Simulation summary

At the r2SCAN level, monoclinic Hg4SeSTe2 (C2) shows a conventional cell volume of 504.5 Å³ and a number of formula units Z of 2.